First-principles data

Al8HfIr16Sc7 [Fm-3m] by DFT (r2SCAN) -> α_V/3 at 300 K (r2SCAN, full QHA) 7.8 ×10⁻⁶ K⁻¹, percentage of the positive CTE contribution offset by negative-Grüneisen modes at 300 K (r2SCAN) 0.00 %, per-kelvin thermal expansion mismatch stress on a silicon wafer (using the r2SCAN expansivity) 1.82 MPa/K
Cu3IrMg2 [R-3m] by DFT (r2SCAN) -> α_V/3 at 300 K (r2SCAN, full QHA) 12.8 ×10⁻⁶ K⁻¹, percentage of the positive CTE contribution offset by negative-Grüneisen modes at 300 K (r2SCAN) 2 %